Computed values

Task: estimate the r2SCAN with HSE06 band edges result for a substitutional Zr impurity at the Sc site in orthorhombic ScCuSrS3 (space group Cmcm) (in the growth limit that most favours this defect) (remark: further charges may be stable).
Answer: energy of formation for net charge +1 with the electron chemical potential at the VBM -1.09 eV, energy of formation for net charge 0 with the electron chemical potential at the VBM 0.47 eV and energy of formation for net charge -1 with the electron chemical potential at the VBM 2.88 eV

Q: What does r2SCAN+rVV10 give for tetragonal Yb2KCsP2 (space group P4mm)?
A: The second-order elastic constant C11 is 49.9 GPa, the second-order elastic constant C12 is 8.5 GPa, the second-order elastic constant C13 is 18.7 GPa, the second-order elastic constant C33 is 40.5 GPa, the second-order elastic constant C44 is 3.9 GPa and the second-order elastic constant C66 is 22.5 GPa.

Q: What does HSE06 give for the (110) surface of Nb2WCrC2 (space group P4mm) (11.1 Å film)?
A: The workfunction is 4.5 eV.

Q: What does r²SCAN give for monoclinic ZnLi2Cu2Au4 (space group C2/m)?
A: The average distance from Zn to its 12 nearest neighbors is 2.743 Å and the average distance from Li to its 12 nearest neighbors is 2.768 Å.

Task: estimate the r²SCAN result for tetragonal SnAl3Zn4La2 (space group P-4m2).
Answer: mean Bader basin volume V_Bader of La 23.6 Å³, mean Bader basin volume V_Bader of Zn 21.7 Å³, mean Bader basin volume V_Bader of Al 15.4 Å³ and mean Bader basin volume V_Bader of Sn 26.6 Å³

Task: estimate the HSE06+SOC result for electrons in Sc(NH3)Cl3 (space group P-1).
Answer: Seebeck coefficient at 300 K and a carrier concentration of 1e+18 cm⁻³ -699 μV K⁻¹, Seebeck coefficient at 300 K and a carrier concentration of 1e+19 cm⁻³ -501 μV K⁻¹, Seebeck coefficient at 300 K and a carrier concentration of 1e+20 cm⁻³ -304 μV K⁻¹ and Seebeck coefficient at 300 K and a carrier concentration of 1e+21 cm⁻³ -112 μV K⁻¹

Task: estimate the r²SCAN result for Sc2IrGa6 (space group Cmmm).
Answer: plasma energy 3.85 eV, r.m.s. Fermi speed 5.62 ×10⁵ m/s, ρ0λ product 19.7 ×10⁻¹⁶ Ω m², minimum plasma energy ħω_p 3.18 eV, maximum plasma energy ħω_p 4.60 eV and product of resistivity and electron mean free path along the most favourable axis 13.8 ×10⁻¹⁶ Ω m²

Task: estimate the r²SCAN result for monoclinic WTa9 (space group P2_1/m).
Answer: (ρλ)_max (worst transport axis) 8.44 ×10⁻¹⁶ Ω m²